First-principles data

Within EAM (force field), Co₂Ni₃Pd₃ intermetallic (space group P2/m) (+2% axial strain along [010] at fixed cross-section) is found to have a strain energy per atom of 3.587 meV/atom and a uniaxial stress (tension positive) of 4.386 GPa.

LaIr₂Sn₂ intermetallic (space group I4/mmm) was studied in r2SCAN meta-GGA, where its unscreened Drude plasma frequency ħω_p equals 4.97 eV, its minimum principal-axis bare plasma energy ħω_p,min equals 4.32 eV, its first (lowest) plasmon energy equals 14.15 eV, its total solar absorptance of an opaque surface equals 45 %, its visible transmittance T_vis at a film thickness of 10 nm equals 27 % and its hyperbolic window width equals 0.00 eV.

YCu2ScTe4 (space group P2/m) was studied in HSE06 + spin-orbit coupling, where its intrinsic S at T = 300 K along the principal axis with the smallest σ equals 221 μV/K, its intrinsic S at T = 600 K along the principal axis with the smallest σ equals 166 μV/K and its intrinsic S at T = 900 K along the principal axis with the smallest σ equals 125 μV/K.

Within r2SCAN+rVV10 shifted to the HSE06 gap, Br2 Ce1 Cl4 Rb2 (space group I4/mmm) is found to have a refractive index n (λ → ∞) of 1.81, a high-frequency dielectric constant ε_∞ of 3.29, a real refractive index (589 nm) of 1.89, a birefringence Δn at long wavelengths of 0.051, a birefringence at 589 nm of 0.075 and a reciprocal dispersive power of 12.

the thallium palladium fluoride Tl₃PdF₆ (space group I4/m) was studied in r2SCAN meta-GGA, where its separation of the two highest valence bands in the VBM spin channel equals 1.23 eV.

the potassium neptunium hafnium sulfide K₂NpHfS₄ (space group P2/m) was studied in r2SCAN meta-GGA, where its calculated SOC-corrected band gap equals 0.00 eV.

the terbium manganese silicide TbMn₂Si₂ (space group I4/mmm) was studied in r2SCAN meta-GGA, where its lightness (L*) equals 75, its CIE 1976 a* coordinate equals -1, its colour coordinate b* equals 4 and its chroma C* equals 4.

Within r2SCAN + spin-orbit coupling, free carriers (electrons) in potassium silver arsenide K₃Ag₃As₂ (space group R-3m) is found to have a maximum power factor divided by relaxation time at 300 K with a Seebeck coefficient magnitude of at least 100 μV/K of 4.0 ×10¹⁰ W/(m K² s) and a maximum power factor divided by relaxation time at 600 K with a Seebeck coefficient magnitude of at least 100 μV/K of 31 ×10¹⁰ W/(m K² s).

Within r2SCAN meta-GGA, LaPd₂Ga intermetallic (space group Pnma) is found to have an average volume per atom of 20 Å^3/atom.

C₁₈H₁₆CdN₁₄O₂ (space group P-1) was studied in r2SCAN+rVV10, where its conduction-band effective mass at 9° from [011] equals 1.9 mₑ, its m_e* (12° from [100]) equals 18 mₑ and its conduction-band effective mass at 19° from [01−1] equals 36 mₑ.

Within r2SCAN+rVV10 shifted to the HSE06 gap, At1 Br5 Cs2 Nb1 (space group Fmm2) is found to have a refractive index n (λ → ∞) of 2.03, a high-frequency dielectric constant ε_∞ of 4.13, a real refractive index (589 nm) of 2.20, a birefringence Δn at long wavelengths of 0.117, a birefringence at 589 nm of 0.229 and a direct absorption onset at α = 1 μm⁻¹ of 1.63 eV.

the tin carbide Sn₅C (space group P-6m2) was studied in optB86b-vdW, where its near-Fermi-level density of states (DOS, window half-width ≈ 0.4 eV) equals 0.348 states/eV per atom.

C₁₀H₁₂Cl₂N₂Si (space group C2/c) was studied in r2SCAN+rVV10 shifted to the HSE06 gap, where its refractive index n (λ → ∞) equals 1.76, its high-frequency dielectric constant ε_∞ equals 3.09, its real refractive index (589 nm) equals 1.80, its birefringence Δn at long wavelengths equals 0.217, its birefringence at 589 nm equals 0.238 and its reciprocal dispersive power equals 28.

Within r2SCAN meta-GGA, HfRhIrIn intermetallic (space group I-4m2) (remark: metallic, and in good metals electrons carry most of the heat) is found to have an electronic heat conductivity λ_e at 300 K by the Wiedemann–Franz–Lorenz law of 74 W/m·K, a Pugh ratio (K/G) of 2.17, a longitudinal elastic wave velocity (v_l) of 4.77 km/s, a transverse acoustic velocity of 2.55 km/s, a Debye velocity of 2.84 km/s, a Θ_D of 331 K and a minimal lattice thermal conductivity (k_min) of 0.84 W/m·K.

Within r2SCAN meta-GGA, the AuZn/ZnO(0001) interface is found to have an areal energy density of the interface of 0.85 J/m^2.

Within r2SCAN+rVV10 with HSE06 band edges, bromine on the sulfur site in Ga2 S4 Te1 (space group I4/m) (remark: further charges may be stable) is found to have a ZPL position for hole capture by a center of charge 0 of 1.54 eV, a Franck-Condon shift d_FC for capture of a hole by a center of charge 0 of 0.88 eV, an average phonon energy ⟨ħω⟩ for hole trapping at a defect of charge 0 of 23 meV, a Huang–Rhys factor (lower bound) for hole capture in the 0 charge state of 38.1, a ΔE_b (classical, nonradiative hole capture, q = 0) of 0.12 eV and a PL peak position for radiative hole capture by the 0 charge state of 0.66 eV.